Calculations on the (001) surface of SrTi(PO4)2 in C2/m (ending in half a plane of Sr over O, from the bulk band edges) with HSE yield a VBM depth below vacuum of 5.55 eV.

Calculations on the (01-1) Gd3La5O12 surface in P1 (LaO2 termination above LaGdO2 and O, from the bulk band edges) with HSE yield a VBM depth below vacuum of 5.19 eV.

With DFT-LDA, we obtain for the (110) Hg2CdTe3 surface in F222 (6.0 Å thick layer) a VBM depth below vacuum of 5.38 eV.

With HSE, we obtain for the (111) V4MnSe8 surface in F-43m (Mn termination above Se, from the bulk band edges) a VBM depth below vacuum of 6.23 eV.

With r2SCAN+D4, we obtain for the (0001) YSiTe3 surface in R-3 a VBM depth below vacuum of 5.95 eV.

Calculations on the (102) ordered Hg0.25Zn0.75S surface in I-42m with r2SCAN+rVV10 yield a VBM depth below vacuum of 6.20 eV.

With HSE, we obtain for the (110) SnCdSbP surface in Cc (a half-occupied layer of Sb termination above Cd, Sb and Sn, from the bulk band edges) a VBM depth below vacuum of 4.42 eV.

With HSE, we obtain for the (001) GaInMgTe4 surface in I-4 (a half-occupied layer of In termination above 2 Te, from the bulk band edges) a VBM depth below vacuum of 5.42 eV.

Calculations on the (100) famatinite-type In0.25Ga0.75N surface (9.3 Å thick layer) with r2SCAN+rVV10 yield a VBM depth below vacuum of 4.54 eV.

Calculations on the (001) CdCu2GeTeSe3 surface in Cm (a half-occupied layer of Cu termination above 2 Se, from the bulk band edges) with HSE yield a VBM depth below vacuum of 5.31 eV.

With r2SCAN+rVV10+SOC, we obtain for a 2D sheet of PbAt2 (bilayer, 0° twist, At atop Pb) a VBM depth below vacuum of 5.22 eV.

Calculations on the (010) M′-type neodymium tantalate surface with r²SCAN (remark: 4f levels left out) yield a VBM depth below vacuum of 7.38 eV.

With r²SCAN, we obtain for the (100) Cu2SiS3 surface in Cmc21 a VBM depth below vacuum of 5.27 eV.

With r²SCAN, we obtain for the (101) surface of BaLa2MnS5 in I4/mcm (ending in half a plane of S over S and La, from the bulk band edges) a VBM depth below vacuum of 5.44 eV.

Calculations on the (001) CoNa3O3 surface in P-1 (Na termination above O, from the bulk band edges) with r2SCAN+U yield a VBM depth below vacuum of 4.57 eV.

With HSE, we obtain for the (001) C18H10Cl8CuF4N2S2 surface in P-1 (H termination above H (out of CH), C (out of CuC2), C (out of CH), N, C, C (out of CCl) and H, from the bulk band edges) a VBM depth below vacuum of 6.59 eV.

Calculations on the (001) surface of CsSmSiS4 in P212121 (ending in Cs over S, from the bulk band edges) with HSE (remark: 4f levels left out) yield a VBM depth below vacuum of 4.44 eV.

Calculations on the (210) surface of rock-salt SrS in Fm-3m (ending in half a plane of SrS over SrS, from the bulk band edges) with HSE yield a VBM depth below vacuum of 5.23 eV.

Calculations on the (101) surface of In2TiO5 in Pnma with r²SCAN yield a VBM depth below vacuum of 6.65 eV.

Calculations on the (100) BiNiO5As surface in P-1 (BiO termination above O, from the bulk band edges) with HSE yield a VBM depth below vacuum of 6.57 eV.

With HSE, we obtain for the (100) niobium trisulfide-I surface (S termination above S and Nb, from the bulk band edges) a VBM depth below vacuum of 5.08 eV.

Calculations on the (110) ZnY2Se4 spinel surface (a half-occupied layer of YSe2 termination above YZnSe2, from the bulk band edges) with HSE yield a VBM depth below vacuum of 6.24 eV.

Calculations on the (10-11) surface of LiCa3OsO6 in R-3c (ending in half a plane of LiCa over O, from the bulk band edges) with HSE yield a VBM depth below vacuum of 4.85 eV.

With r²SCAN, we obtain for the (11-1) lutetium niobate surface in P2/c (O termination above 2 O, from the bulk band edges) a VBM depth below vacuum of 7.51 eV.